WMoTe2S2 [Pmma] / Boltzmann equation in r²SCAN+rVV10 / relative coherence contribution to the lattice thermal conductivity at 300 K (BTE, r2SCAN) 0.00 % / r2SCAN Boltzmann-transport lattice thermal conductivity anisotropy (highest/lowest direction) at 300 K 16.99 / lattice thermal conductivity along the least conductive direction at 300 K (dispersion-corrected r2SCAN) 2.38 W m-1 K-1 / r2SCAN+vdW average phonon linewidth-to-frequency ratio at 300 K 0.3 % / BTE-calculated mean phonon thermal conductivity κ$_{ph}$ at 300 K using the r²SCAN functional 25.43 W m-1 K-1
K2Pd3Se4 [Fddd] / Boltzmann equation in r²SCAN+rVV10 / relative coherence contribution to the lattice thermal conductivity at 300 K (BTE, r2SCAN) 11.44 % / r2SCAN Boltzmann-transport lattice thermal conductivity anisotropy (highest/lowest direction) at 300 K 3.40 / lattice thermal conductivity along the least conductive direction at 300 K (BTE, r2SCAN) 0.44 W m-1 K-1 / mean relative phonon linewidth at 300 K (BTE, r2SCAN) 2.51 % / BTE-calculated mean phonon thermal conductivity κ$_{ph}$ at 300 K using the r²SCAN functional 1.14 W m-1 K-1
Ca$_3$BN$_3$ [P4/mmm] / Boltzmann equation in r²SCAN / relative coherence contribution to the lattice thermal conductivity at 300 K (BTE, r2SCAN) 2.07 % / r2SCAN Boltzmann-transport lattice thermal conductivity anisotropy (highest/lowest direction) at 300 K 2.65 / smallest principal value of the lattice thermal conductivity tensor at 300 K calculated with the r²SCAN functional 4.99 W m-1 K-1 / mean relative phonon linewidth at 300 K (BTE, r2SCAN) 1.55 % / BTE-calculated mean phonon thermal conductivity κ$_{ph}$ at 300 K using the r²SCAN functional 10.46 W m-1 K-1
alpha-Ga$_2$O$_3$ [R-3c] / Boltzmann equation in r²SCAN / relative coherence contribution to the lattice thermal conductivity at 300 K (BTE, r2SCAN) 3.51 % / r2SCAN Boltzmann-transport lattice thermal conductivity anisotropy (highest/lowest direction) at 300 K 1.19 / lattice thermal conductivity along the least conductive direction at 300 K (BTE, r2SCAN) 14.19 W m-1 K-1 / mean relative phonon linewidth at 300 K (BTE, r2SCAN) 1.97 % / average lattice thermal conductivity at 300 K (r2SCAN) 15.1 W m-1 K-1; vs expt.: Ga2O3 (β, C2/m): thermal conductivity 0.2 W/(cm K)
ScSbSe$_3$ [R3m] / Boltzmann equation in r²SCAN+rVV10 / relative coherence contribution to the lattice thermal conductivity at 300 K (BTE, r2SCAN) 3.80 % / r2SCAN Boltzmann-transport lattice thermal conductivity anisotropy (highest/lowest direction) at 300 K 2.91 / lattice thermal conductivity along the least conductive direction at 300 K (dispersion-corrected r2SCAN) 1.35 W m-1 K-1 / r2SCAN+vdW average phonon linewidth-to-frequency ratio at 300 K 2.6 % / BTE-calculated mean phonon thermal conductivity κ$_{ph}$ at 300 K using the r²SCAN functional 3.07 W m-1 K-1
TiSi$_2$O$_6$ [C2/c] / Boltzmann equation in r²SCAN / relative coherence contribution to the lattice thermal conductivity at 300 K (BTE, r2SCAN) 4.36 % / r2SCAN Boltzmann-transport lattice thermal conductivity anisotropy (highest/lowest direction) at 300 K 1.60 / smallest principal value of the lattice thermal conductivity tensor at 300 K calculated with the r²SCAN functional 8.69 W m-1 K-1 / mean relative phonon linewidth at 300 K (BTE, r2SCAN) 1.20 % / BTE-calculated mean phonon thermal conductivity κ$_{ph}$ at 300 K using the r²SCAN functional 10.57 W m-1 K-1